{"compound": "Ba4O6Pd", "space_group": "R-3c, No. 167", "method": "r²SCAN", "r.m.s. amplitude of thermal vibration of Ba along the c-axis at T = 298 K [Å]": 0.088, "rms thermal displacement of Ba atoms normal to the c axis at 298 K [Å]": 0.090, "r.m.s. amplitude of thermal vibration of Pd along the c-axis at T = 298 K [Å]": 0.064, "rms thermal displacement of Pd atoms normal to the c axis at 298 K [Å]": 0.067, "r.m.s. amplitude of thermal vibration of O along the c-axis at T = 298 K [Å]": 0.091, "rms thermal displacement of O atoms normal to the c axis at 298 K [Å]": 0.094}
{"compound": "La2LiO6Ru", "space_group": "P2_1/c, No. 14", "method": "r²SCAN", "u_rms(Ru) along a at 298 K [Å]": 0.061, "Ru rms displacement from equilibrium along b, ⟨u_b²⟩^(1/2), at 298 K [Å]": 0.065, "r.m.s. amplitude of thermal vibration of Ru along the c-axis at T = 298 K [Å]": 0.060, "u_rms(O) along a at 298 K [Å]": 0.086, "O rms displacement from equilibrium along b, ⟨u_b²⟩^(1/2), at 298 K [Å]": 0.091, "r.m.s. amplitude of thermal vibration of O along the c-axis at T = 298 K [Å]": 0.086}
{"compound": "HgMgS2", "space_group": "Cm, No. 8", "method": "r²SCAN", "u_rms(Mg) along a at 298 K [Å]": 0.138, "Mg rms displacement from equilibrium along b, ⟨u_b²⟩^(1/2), at 298 K [Å]": 0.125, "r.m.s. amplitude of thermal vibration of Mg along the c-axis at T = 298 K [Å]": 0.140, "u_rms(Hg) along a at 298 K [Å]": 0.181, "Hg rms displacement from equilibrium along b, ⟨u_b²⟩^(1/2), at 298 K [Å]": 0.171, "r.m.s. amplitude of thermal vibration of Hg along the c-axis at T = 298 K [Å]": 0.185}
{"compound": "CEr2N2O2", "space_group": "P-3m1, No. 164", "method": "r²SCAN", "r.m.s. amplitude of thermal vibration of N along the c-axis at T = 298 K [Å]": 0.073, "rms thermal displacement of N atoms normal to the c axis at 298 K [Å]": 0.107}
{"compound": "S3SbSc", "space_group": "P2_1/m, No. 11", "method": "r2SCAN+rVV10", "u_rms(Sc) along a at 298 K [Å]": 0.089, "Sc rms displacement from equilibrium along b, ⟨u_b²⟩^(1/2), at 298 K [Å]": 0.089, "r.m.s. amplitude of thermal vibration of Sc along the c-axis at T = 298 K [Å]": 0.109, "u_rms(Sb) along a at 298 K [Å]": 0.096, "Sb rms displacement from equilibrium along b, ⟨u_b²⟩^(1/2), at 298 K [Å]": 0.091, "r.m.s. amplitude of thermal vibration of Sb along the c-axis at T = 298 K [Å]": 0.115}
{"compound": "AlMoO6V", "space_group": "P4_2nm, No. 102", "method": "r2SCAN+U", "r.m.s. amplitude of thermal vibration of Al along the c-axis at T = 298 K [Å]": 0.059, "rms thermal displacement of Al atoms normal to the c axis at 298 K [Å]": 0.062, "r.m.s. amplitude of thermal vibration of V along the c-axis at T = 298 K [Å]": 0.071, "rms thermal displacement of V atoms normal to the c axis at 298 K [Å]": 0.069, "r.m.s. amplitude of thermal vibration of Mo along the c-axis at T = 298 K [Å]": 0.065, "rms thermal displacement of Mo atoms normal to the c axis at 298 K [Å]": 0.060}
{"compound": "AgNa2O7P2", "space_group": "C2/c, No. 15", "method": "r²SCAN", "u_rms(P) along a at 298 K [Å]": 0.090, "P rms displacement from equilibrium along b, ⟨u_b²⟩^(1/2), at 298 K [Å]": 0.088, "r.m.s. amplitude of thermal vibration of P along the c-axis at T = 298 K [Å]": 0.092, "u_rms(O) along a at 298 K [Å]": 0.115, "O rms displacement from equilibrium along b, ⟨u_b²⟩^(1/2), at 298 K [Å]": 0.121, "r.m.s. amplitude of thermal vibration of O along the c-axis at T = 298 K [Å]": 0.123}
{"compound": "AuBa2CuO4", "space_group": "P4/mmm, No. 123", "method": "r²SCAN", "r.m.s. amplitude of thermal vibration of Ba along the c-axis at T = 298 K [Å]": 0.088, "rms thermal displacement of Ba atoms normal to the c axis at 298 K [Å]": 0.079, "r.m.s. amplitude of thermal vibration of Cu along the c-axis at T = 298 K [Å]": 0.098, "rms thermal displacement of Cu atoms normal to the c axis at 298 K [Å]": 0.062, "r.m.s. amplitude of thermal vibration of Au along the c-axis at T = 298 K [Å]": 0.096, "rms thermal displacement of Au atoms normal to the c axis at 298 K [Å]": 0.104}
{"compound": "Fe5K7S10", "space_group": "C2/c, No. 15", "method": "r2SCAN+rVV10", "u_rms(K) along a at 298 K [Å]": 0.160, "K rms displacement from equilibrium along b, ⟨u_b²⟩^(1/2), at 298 K [Å]": 0.154, "r.m.s. amplitude of thermal vibration of K along the c-axis at T = 298 K [Å]": 0.148, "u_rms(Fe) along a at 298 K [Å]": 0.105, "Fe rms displacement from equilibrium along b, ⟨u_b²⟩^(1/2), at 298 K [Å]": 0.120, "r.m.s. amplitude of thermal vibration of Fe along the c-axis at T = 298 K [Å]": 0.115}
{"compound": "MnCr2SnO6", "space_group": "R3", "method": "r2SCAN+U", "r.m.s. amplitude of thermal vibration of Mn along the c-axis at T = 298 K [Å]": 0.080, "rms thermal displacement of Mn atoms normal to the c axis at 298 K [Å]": 0.069, "r.m.s. amplitude of thermal vibration of Cr along the c-axis at T = 298 K [Å]": 0.057, "rms thermal displacement of Cr atoms normal to the c axis at 298 K [Å]": 0.054, "r.m.s. amplitude of thermal vibration of Sn along the c-axis at T = 298 K [Å]": 0.058, "rms thermal displacement of Sn atoms normal to the c axis at 298 K [Å]": 0.054}
{"compound": "BaCuNa2O8V2", "space_group": "C2/c, No. 15", "method": "r²SCAN", "u_rms(O) along a at 298 K [Å]": 0.115, "O rms displacement from equilibrium along b, ⟨u_b²⟩^(1/2), at 298 K [Å]": 0.115, "r.m.s. amplitude of thermal vibration of O along the c-axis at T = 298 K [Å]": 0.100}
{"compound": "FeGaRuO6", "space_group": "P-31c", "method": "r2SCAN+U", "r.m.s. amplitude of thermal vibration of Fe along the c-axis at T = 298 K [Å]": 0.071, "rms thermal displacement of Fe atoms normal to the c axis at 298 K [Å]": 0.071, "r.m.s. amplitude of thermal vibration of Ga along the c-axis at T = 298 K [Å]": 0.082, "rms thermal displacement of Ga atoms normal to the c axis at 298 K [Å]": 0.062, "r.m.s. amplitude of thermal vibration of Ru along the c-axis at T = 298 K [Å]": 0.062, "rms thermal displacement of Ru atoms normal to the c axis at 298 K [Å]": 0.053}
{"compound": "As2Ca2Mg", "space_group": "Cmc2_1, No. 36", "method": "r2SCAN+rVV10", "u_rms(Ca) along a at 298 K [Å]": 0.099, "Ca rms displacement from equilibrium along b, ⟨u_b²⟩^(1/2), at 298 K [Å]": 0.109, "r.m.s. amplitude of thermal vibration of Ca along the c-axis at T = 298 K [Å]": 0.115, "u_rms(Mg) along a at 298 K [Å]": 0.090, "Mg rms displacement from equilibrium along b, ⟨u_b²⟩^(1/2), at 298 K [Å]": 0.099, "r.m.s. amplitude of thermal vibration of Mg along the c-axis at T = 298 K [Å]": 0.109}
{"compound": "GdO4V", "space_group": "P4/nbm, No. 125", "method": "r²SCAN", "r.m.s. amplitude of thermal vibration of Gd along the c-axis at T = 298 K [Å]": 0.070, "rms thermal displacement of Gd atoms normal to the c axis at 298 K [Å]": 0.066, "r.m.s. amplitude of thermal vibration of V along the c-axis at T = 298 K [Å]": 0.056, "rms thermal displacement of V atoms normal to the c axis at 298 K [Å]": 0.074, "r.m.s. amplitude of thermal vibration of O along the c-axis at T = 298 K [Å]": 0.084, "rms thermal displacement of O atoms normal to the c axis at 298 K [Å]": 0.085}
{"compound": "CuB4O7", "space_group": "Cmcm", "method": "r²SCAN", "u_rms(O) along a at 298 K [Å]": 0.059, "O rms displacement from equilibrium along b, ⟨u_b²⟩^(1/2), at 298 K [Å]": 0.060, "r.m.s. amplitude of thermal vibration of O along the c-axis at T = 298 K [Å]": 0.056}
{"compound": "ErNaO8S2", "space_group": "P2_1/m, No. 11", "method": "r²SCAN", "u_rms(S) along a at 298 K [Å]": 0.084, "S rms displacement from equilibrium along b, ⟨u_b²⟩^(1/2), at 298 K [Å]": 0.085, "r.m.s. amplitude of thermal vibration of S along the c-axis at T = 298 K [Å]": 0.088, "u_rms(O) along a at 298 K [Å]": 0.112, "O rms displacement from equilibrium along b, ⟨u_b²⟩^(1/2), at 298 K [Å]": 0.116, "r.m.s. amplitude of thermal vibration of O along the c-axis at T = 298 K [Å]": 0.114}